Simulation summary

crystal	symmetry	case	theory	calculated energy gap between occupied and unoccupied states [eV]
HgCd7S6Te2	P3m1	point defect Cl_S (site 1 of 6), substitution level 1/18	rev-vdW-DF2	0.000
ZrCu2STe2	P-1	neutral point defect Vac_Te (4-fold site), periodic cell with 24 atoms	DFT-LDA	0.000
BiInSb2Te6	Cm	-	r2SCAN+D3(BJ)	0.106
Ga8In2P5Sb5	Cm	-	HSE	0.197